DFT results

formula, space group, theory, remark, net moment [μB per formula unit]
Ce₃Pt₃Sb₄, "I4̄3d, No. 220", r2SCAN+rVV10, -, 0.00
NiAs-type chromium(II) selenide, -, PBEsol, not the ground state, 3.79
Ca₂V₂O₇(O₂), "C2/c, No. 15", r2SCAN, -, 0.00
Cs₂Tl₇F₉, "R3, No. 146", r2SCAN, -, 0.00
Y₂FeAl₃, "R3̄m, No. 166", r2SCAN, -, 2.65
La₃Bi₂Te, "Immm, No. 71", r2SCAN+rVV10, -, 0.00
WZn3As4, P-1, r2SCAN+rVV10, -, 0.00
CuAlTe2, I-42d, r2SCAN, -, 0.00
Na₃LiU₃Se₈, "R3̄m, No. 166", r2SCAN+rVV10, -, 0.00
Ca₂HfMnBi₄, "P4̄m2, No. 115", PBE, another spin order may be lower, 2.88
CoRh₃Ni₄Cu₆, "Pm, No. 6", BEEF-vdW, another spin order may be lower, 5.7
HfZr₂VN₄, "Pmm2, No. 25", rSCAN, another spin order may be lower, 2.07
Pb₂TiTaO₆, "P4/mmm, No. 123", LDA, doubtful, 0.00
SrCaHo2Sb2Se2, I4/mmm, r2SCAN, 4f moments left out, 0.00
MnNiF4, Cmmm, PBEsol, -, 3.0
LiCo₆P₄, "P6̄m2, No. 187", r2SCAN, -, 0.00